Calculated properties

Compound; Space group; Functional; Cell volume [Å³]; Number of formula units Z
CsMnBO3; P213, No. 198; PBE+U; 401.0; 4